crystal  space group  method  remark  result
orthorhombic GeSiO4  Cmmm, No. 65  GGA-PBE  -  unit-cell volume 107.1 Å³; number of atoms in the cell 12
tetragonal NbCuSi  P4/nmm, No. 129  r²SCAN  -  unit-cell volume (Z = 2) 83.58 Å³; volume per atom 13.93 Å³
tetragonal WS3  P4/nmm, No. 129  PET-OMAD-S (machine-learned potential)  doubtful: it relaxed to a cell whose proportions differ from the given one's by over 8%  unit-cell volume 228.3 Å³; number of formula units Z 2
triclinic BiMoO3  P-1, No. 2  r2SCAN+rVV10  -  unit-cell volume (Z = 4) 263.4 Å³; volume per atom 13.17 Å³
monoclinic CaCoO(AsO4)  C2/c, No. 15  r²SCAN  -  unit-cell volume 377.9 Å³; number of formula units Z 4
tetragonal SrCu2Ge2  I4/mmm, No. 139  r²SCAN  -  unit-cell volume (Z = 2) 184.3 Å³
tetragonal SnNb2CGe2  I-4m2, No. 119  r²SCAN  -  unit-cell volume (Z = 2) 245.7 Å³
wurtzite HgSe  P63mc, No. 186  r²SCAN  -  unit-cell volume 118.4 Å³; number of atoms in the cell 4